[GGA-PBEsol] TaNbMoAu (F-43m): volume of the unit cell (16 atoms) = 270.1 Å³, volume per atom = 16.88 Å³
[r²SCAN+rVV10] Y2Ag (I4/mcm): cell volume (Z = 4) = 328.2 Å³, volume per atom = 27.35 Å³
[r²SCAN] K3CePa2O9 (P-3m1): unit-cell volume = 248.6 Å³, number of formula units Z = 1
[GGA-PBE] CoCuAl3 (I4mm): volume of the unit cell (10 atoms) = 132.9 Å³
[rev-vdW-DF2] Cs2Sn2Se3 (P2_13): unit-cell volume (Z = 4) = 1025 Å³
[HSE] Ca7La16BeSn8O48 (P1): unit cell volume (Z = 1) = 1142 Å³, volume per atom = 14.28 Å³
[r²SCAN] BaCa2 (Immm): volume of the unit cell = 301.1 Å³, number of atoms in the cell = 6
[r²SCAN+rVV10] Cs3In10Sb7 (Cc): volume of the unit cell = 2812 Å³, number of atoms in the cell = 80
[r²SCAN] CaTi2O5 (C2): unit cell volume (Z = 6) = 569.8 Å³
[GGA-PBEsol] Ga5PAs4 (R3m): volume of the conventional unit cell (hexagonal axes) = 664.5 Å³, number of formula units Z = 3
[r²SCAN] Pd5InAl4 (P4/mmm): cell volume = 148.6 Å³, number of formula units Z = 1, volume per atom = 14.86 Å³
[r²SCAN] Cd3HgSSe3 (Pm): unit cell volume = 225.1 Å³, number of formula units Z = 1